First-principles data

Within DFT (r2SCAN), ZrRu3Ga2 (space group P4/mmm, #123) is found to have an interband ε_2 at 3 eV of 20 and an interband ε_2 at 5 eV of 10.
Within DFT (r2SCAN), BaAu (space group Pnma, #62) is found to have an interband ε_2 at 3 eV of 5.5 and an interband ε_2 at 5 eV of 5.3.